Computed values

The $\mathrm{C_{N}}$–$\mathrm{V_{B}}$ pair in h-boron nitride in P6$_{3}$/mmc was studied in HSE06 (remark: C_N–v_B(+2) can rearrange into a lower defect; C_N–v_B can rearrange into a lower defect; shallow levels aren't counted), where its max. stable charge state equals 2 e.
Rb2V3O8 in P4bm was studied in r2SCAN+U+rVV10, where its bulk modulus B$_{0}$ equals 44 GPa.